Au₄InSc₃ in No. 123
functional: DFT-r2SCAN
5p-projected electron count per In site in the occupied bands: 2.7
normalized first moment of the occupied In 5p projected density of states about EF: -3.38 eV

Ag₂AlBaTe₄ in No. 121
functional: r2SCAN+rVV10
4d-projected electron count per Ag site in the occupied bands: 9.9
normalized first moment of the occupied Ag 4d projected density of states about EF: -4.11 eV
5p-projected electron count per Ba site in the occupied bands: 6.0
normalized first moment of the occupied Ba 5p projected density of states about EF: -13.17 eV
3p-projected electron count per Al site in the occupied bands: 1.9
5s-projected electron count per Te site in the occupied bands: 1.8

Ag₂LaO₆Te in No. 14
functional: DFT-r2SCAN
5s-projected electron count per Te site in the occupied bands: 0.7
normalized first moment of the occupied Te 5s projected density of states about EF: -9.74 eV
5p-projected electron count per Te site in the occupied bands: 1.2
normalized first moment of the occupied Te 5p projected density of states about EF: -5.95 eV
2p-projected electron count per O site in the occupied bands: 4.9
normalized first moment of the occupied O 2p projected density of states about EF: -3.11 eV

Nb₅Ru₂V in No. 139
functional: DFT-r2SCAN
4d-projected electron count per Nb site in the occupied bands: 4.2
normalized first moment of the occupied Nb 4d projected density of states about EF: -2.37 eV
3d-projected electron count per V site in the occupied bands: 3.9
normalized first moment of the occupied V 3d projected density of states about EF: -1.31 eV
4d-projected electron count per Ru site in the occupied bands: 7.2
normalized first moment of the occupied Ru 4d projected density of states about EF: -3.08 eV

Cu₅Li₂O₁₄Si₄ in No. 2
functional: r2SCAN+U
3d-projected electron count per Cu site in the occupied bands: 9.2
mean energy of the filled copper 3d states measured from the valence band edge: -3.18 eV
3p-projected electron count per Si site in the occupied bands: 0.9
mean energy of the filled silicon 3p states measured from the valence band edge: -4.60 eV
2p-projected electron count per O site in the occupied bands: 5.2
mean energy of the filled oxygen 2p states measured from the valence band edge: -3.03 eV

La5Sn2NTe in P4/mmm
functional: r2SCAN+rVV10
5p-projected electron count per Sn site in the occupied bands: 3.0
normalized first moment of the occupied Sn 5p projected density of states about EF: -1.60 eV
2p-projected electron count per N site in the occupied bands: 3.8
normalized first moment of the occupied N 2p projected density of states about EF: -3.15 eV
5s-projected electron count per Te site in the occupied bands: 1.6
normalized first moment of the occupied Te 5s projected density of states about EF: -11.94 eV

NPtTi₃ in No. 140
functional: DFT-r2SCAN
3d-projected electron count per Ti site in the occupied bands: 2.7
normalized first moment of the occupied Ti 3d projected density of states about EF: -2.50 eV
5d-projected electron count per Pt site in the occupied bands: 8.8
normalized first moment of the occupied Pt 5d projected density of states about EF: -4.08 eV
2p-projected electron count per N site in the occupied bands: 4.2
normalized first moment of the occupied N 2p projected density of states about EF: -5.57 eV

ClK₃OS₃W in No. 29
functional: r2SCAN+rVV10
3p-projected electron count per K site in the occupied bands: 6.0
mean energy of the filled potassium 3p states measured from the valence band edge: -12.09 eV
5d-projected electron count per W site in the occupied bands: 4.1
mean energy of the filled tungsten 5d states measured from the valence band edge: -3.25 eV
2p-projected electron count per O site in the occupied bands: 4.7
mean energy of the filled oxygen 2p states measured from the valence band edge: -3.30 eV

HfNiRuZn in No. 47
functional: DFT-r2SCAN
5d-projected electron count per Hf site in the occupied bands: 3.2
normalized first moment of the occupied Hf 5d projected density of states about EF: -3.26 eV
3d-projected electron count per Ni site in the occupied bands: 8.9
normalized first moment of the occupied Ni 3d projected density of states about EF: -2.21 eV
4d-projected electron count per Ru site in the occupied bands: 7.6
normalized first moment of the occupied Ru 4d projected density of states about EF: -2.61 eV

Cs₂I₆LiSc in No. 164
functional: r2SCAN+rVV10
5p-projected electron count per Cs site in the occupied bands: 6.0
mean energy of the filled cesium 5p states measured from the valence band edge: -7.58 eV
3d-projected electron count per Sc site in the occupied bands: 1.6
5p-projected electron count per I site in the occupied bands: 5.5
mean energy of the filled iodine 5p states measured from the valence band edge: -1.48 eV

tetragonal Bi₄O₁₂Ti₃
functional: DFT-r2SCAN
2p-projected electron count per O site in the occupied bands: 4.9
mean energy of the filled oxygen 2p states measured from the valence band edge: -3.02 eV

C₁₈H₂₀Ag₂N₄O₆S₂ in No. 2
functional: r2SCAN+rVV10
2p-projected electron count per N site in the occupied bands: 3.9
mean energy of the filled nitrogen 2p states measured from the valence band edge: -4.56 eV
1s-projected electron count per H site in the occupied bands: 0.7
mean energy of the filled hydrogen 1s states measured from the valence band edge: -5.83 eV
3p-projected electron count per S site in the occupied bands: 1.5
mean energy of the filled sulfur 3p states measured from the valence band edge: -7.83 eV

Co₂O₆PaTl in No. 63
functional: r2SCAN+U
6s-projected electron count per Tl site in the occupied bands: 1.9
mean energy of the filled thallium 6s states measured from the valence band edge: -3.11 eV
6p-projected electron count per Tl site in the occupied bands: 0.5
mean energy of the filled thallium 6p states measured from the valence band edge: -2.38 eV
3d-projected electron count per Co site in the occupied bands: 6.8
mean energy of the filled cobalt 3d states measured from the valence band edge: -4.11 eV

Zn5GaAl6 in P2/m
functional: DFT-r2SCAN
3d-projected electron count per Zn site in the occupied bands: 9.9
normalized first moment of the occupied Zn 3d projected density of states about EF: -7.99 eV
4s-projected electron count per Ga site in the occupied bands: 1.2
normalized first moment of the occupied Ga 4s projected density of states about EF: -6.13 eV
4p-projected electron count per Ga site in the occupied bands: 2.4
normalized first moment of the occupied Ga 4p projected density of states about EF: -4.62 eV

LaRuZn₄ in No. 51
functional: DFT-r2SCAN
3d-projected electron count per Zn site in the occupied bands: 10
normalized first moment of the occupied Zn 3d projected density of states about EF: -7.34 eV

BrO₂STl in No. 59
functional: r2SCAN+rVV10
6s-projected electron count per Tl site in the occupied bands: 2.0
mean energy of the filled thallium 6s states measured from the valence band edge: -3.38 eV
6p-projected electron count per Tl site in the occupied bands: 0.6
mean energy of the filled thallium 6p states measured from the valence band edge: -2.90 eV
3p-projected electron count per S site in the occupied bands: 2.3
mean energy of the filled sulfur 3p states measured from the valence band edge: -6.14 eV

C₁₉H₁₅BiO₄S in No. 2
functional: r2SCAN+rVV10
6p-projected electron count per Bi site in the occupied bands: 1.9
mean energy of the filled bismuth 6p states measured from the valence band edge: -3.08 eV
2p-projected electron count per O site in the occupied bands: 4.6
mean energy of the filled oxygen 2p states measured from the valence band edge: -4.64 eV
3p-projected electron count per S site in the occupied bands: 1.7
mean energy of the filled sulfur 3p states measured from the valence band edge: -8.03 eV

BaCuGa₃ in No. 63
functional: DFT-r2SCAN
4p-projected electron count per Ga site in the occupied bands: 2.3
normalized first moment of the occupied Ga 4p projected density of states about EF: -2.77 eV

NbSi in No. 198
functional: DFT-r2SCAN
4d-projected electron count per Nb site in the occupied bands: 4.3
normalized first moment of the occupied Nb 4d projected density of states about EF: -2.29 eV
3p-projected electron count per Si site in the occupied bands: 2.7
normalized first moment of the occupied Si 3p projected density of states about EF: -2.99 eV

Ag₈In₃Y in No. 156
functional: DFT-r2SCAN
5p-projected electron count per In site in the occupied bands: 2.4
normalized first moment of the occupied In 5p projected density of states about EF: -2.92 eV

Ag₃AuBa₂In₄ in No. 115
functional: DFT-r2SCAN
5s-projected electron count per In site in the occupied bands: 1.5
normalized first moment of the occupied In 5s projected density of states about EF: -5.34 eV
5p-projected electron count per In site in the occupied bands: 2.5
normalized first moment of the occupied In 5p projected density of states about EF: -2.20 eV

C₄H₇N₉ in No. 14
functional: r2SCAN+rVV10
2p-projected electron count per C site in the occupied bands: 2.6
mean energy of the filled carbon 2p states measured from the valence band edge: -5.80 eV
1s-projected electron count per H site in the occupied bands: 0.6
mean energy of the filled hydrogen 1s states measured from the valence band edge: -5.93 eV
2p-projected electron count per N site in the occupied bands: 3.1
mean energy of the filled nitrogen 2p states measured from the valence band edge: -4.64 eV

Cl₅MgMnTl in No. 15
functional: r2SCAN+U+rVV10
6s-projected electron count per Tl site in the occupied bands: 2.0
mean energy of the filled thallium 6s states measured from the valence band edge: -2.72 eV
6p-projected electron count per Tl site in the occupied bands: 0.7
3d-projected electron count per Mn site in the occupied bands: 5.2
mean energy of the filled manganese 3d states measured from the valence band edge: -2.55 eV
3p-projected electron count per Cl site in the occupied bands: 5.6

LiMnF₄·H₂O in No. 62
functional: r2SCAN+U
2p-projected electron count per F site in the occupied bands: 5.7
mean energy of the filled fluorine 2p states measured from the valence band edge: -3.80 eV

Cs2MnTe2 in Ibam
functional: r2SCAN+rVV10
5p-projected electron count per Cs site in the occupied bands: 6.0
mean energy of the filled cesium 5p states measured from the valence band edge: -8.58 eV
3d-projected electron count per Mn site in the occupied bands: 5.4
mean energy of the filled manganese 3d states measured from the valence band edge: -2.58 eV
5s-projected electron count per Te site in the occupied bands: 1.8
mean energy of the filled tellurium 5s states measured from the valence band edge: -9.98 eV

Ga₃Pd₄Y₂ in No. 64
functional: DFT-r2SCAN
4p-projected electron count per Ga site in the occupied bands: 2.3
normalized first moment of the occupied Ga 4p projected density of states about EF: -3.16 eV

NpMoO4 in Cmmm
functional: r2SCAN+U
2p-projected electron count per O site in the occupied bands: 4.7
mean energy of the filled oxygen 2p states measured from the valence band edge: -4.18 eV

La₂PdPt₃Sn₄ in No. 115
functional: DFT-r2SCAN
5d-projected electron count per La site in the occupied bands: 2.1
normalized first moment of the occupied La 5d projected density of states about EF: -2.37 eV
4f-projected electron count per La site in the occupied bands: 0.2
normalized first moment of the occupied La 4f projected density of states about EF: -1.84 eV
4d-projected electron count per Pd site in the occupied bands: 9.3
normalized first moment of the occupied Pd 4d projected density of states about EF: -3.18 eV

AgCsRbSb in No. 40
functional: r2SCAN+rVV10
5p-projected electron count per Cs site in the occupied bands: 6.0
mean energy of the filled cesium 5p states measured from the valence band edge: -9.40 eV
4p-projected electron count per Rb site in the occupied bands: 6.0
mean energy of the filled rubidium 4p states measured from the valence band edge: -12.14 eV
4d-projected electron count per Ag site in the occupied bands: 9.9
mean energy of the filled silver 4d states measured from the valence band edge: -3.85 eV

AlBaSi in No. 62
functional: DFT-r2SCAN
5p-projected electron count per Ba site in the occupied bands: 6.0
normalized first moment of the occupied Ba 5p projected density of states about EF: -13.95 eV
3p-projected electron count per Al site in the occupied bands: 2.3
normalized first moment of the occupied Al 3p projected density of states about EF: -3.46 eV
3p-projected electron count per Si site in the occupied bands: 3.5
normalized first moment of the occupied Si 3p projected density of states about EF: -2.52 eV

Ho2Fe2O7 in Fd-3m
functional: r2SCAN+U
5d-projected electron count per Ho site in the occupied bands: 1.1
normalized first moment of the occupied Ho 5d projected density of states about EF: -3.53 eV
3d-projected electron count per Fe site in the occupied bands: 5.6
normalized first moment of the occupied Fe 3d projected density of states about EF: -6.19 eV
2p-projected electron count per O site in the occupied bands: 4.9
normalized first moment of the occupied O 2p projected density of states about EF: -3.01 eV

Al₃Fe₄Nb in No. 123
functional: DFT-r2SCAN
4d-projected electron count per Nb site in the occupied bands: 4.4
normalized first moment of the occupied Nb 4d projected density of states about EF: -2.66 eV
3d-projected electron count per Fe site in the occupied bands: 6.9
normalized first moment of the occupied Fe 3d projected density of states about EF: -2.11 eV
3p-projected electron count per Al site in the occupied bands: 2.4
normalized first moment of the occupied Al 3p projected density of states about EF: -3.65 eV